First-principles data

formula; symmetry; system; functional; remark; result
body-centered cubic tantalum(100)/monoclinic lutetium tantalate (11-1) stack; -; -; r2SCAN+rVV10 with HSE06 band edges; this method failed a lab check: a barrier's change between two metals on one substrate; "electron barrier 1.28 eV; hole barrier 4.43 eV"
orthorhombic RbLiBrCl; Cmcm; -; r2SCAN+rVV10; -; "field gradient Vzz (Cl) 2.99 ×10²¹ V/m²; field gradient's asymmetry (Cl) 0.09; quadrupole coupling size (Cl) 5.91 MHz; highest NQR line (Cl) 2.96 MHz"
orthorhombic Ta11CrGe24; C222; -; DFT (r2SCAN); -; bulk modulus 156 GPa
tetragonal BaZnAl3; I4mm; -; DFT (r2SCAN); -; "mean Bader basin volume (Ba) 26.2 Å³; mean Bader basin volume (Zn) 24.6 Å³; mean Bader basin volume (Al) 20.9 Å³"
rock-salt vanadium(III) nitride; -; dilute solid solution of molybdenum; DFT (r2SCAN); it replaces V; "heat of solution at saturation 1.46 eV; change of volume 3.4 Å³ per solute atom; solute moment 0.3 μB"
trigonal Mg2Ga2Se2S3; P-3m1; -; r2SCAN+rVV10; -; "energy above hull 2 meV/atom; cohesive energy 3.89 eV/atom; density 3.83 g/cm³"
Ta2AlC MAX phase; -; -3% biaxial strain in the (11-20) plane, other dimensions held; PET-MAD-S 1.6 (machine-learned potential); -; "energy relative to the unstrained cell 30.12 meV/atom; mean in-plane stress, positive in tension -12.39 GPa"
tetragonal CuGa3P2Se2; P-4m2; valence-band holes; r2SCAN with spin–orbit coupling; The undoped crystal's own electrons and holes change the coefficient by 10 μV/K or more up to 10¹⁹ per cm³ at 900 K, and the second set's often at heavier doping and lower temperature too. Those values hang on the gap, and on giving electrons and holes the same relaxation time. r2SCAN usually makes a gap too narrow. HSE06 gives these bands a gap of 1.53 eV; "Seebeck coefficient at 900 K (doping 1e+18 per cm³) 142 μV/K; Seebeck coefficient at 900 K (doping 1e+19 per cm³) 530 μV/K; Seebeck coefficient at 900 K (doping 1e+20 per cm³) 347 μV/K; Seebeck coefficient at 900 K (doping 1e+21 per cm³) 162 μV/K"
cubic magnesium aluminate (111)/orthorhombic calcium orthostannate (010); -; -; r2SCAN+rVV10; -; "work of separation 2.85 J/m²; shortest distance across 1.69 Å; interface dipole -1.85 eV"
rhombohedral Na4ZnCr3O8; R-3m; -; r2SCAN+U; -; volume 10 Å³ per atom
ScTaN2; P63/mmc; -; DFT (r2SCAN); -; "density 9.83 g/cm³; energy above competing phases -77 meV/atom; cohesive energy 7.26 eV/atom; states at Fermi level 0.01 per eV per atom"
monoclinic Ba2FeScO5; P2_1/m; -; r2SCAN+U; -; "elastic constant (C44) 61.1 GPa; elastic constant (C55) 28.1 GPa; elastic constant (C66) 63.6 GPa; elastic constant (C15) -22.5 GPa; elastic constant (C25) -7.7 GPa; elastic constant (C35) 3.0 GPa"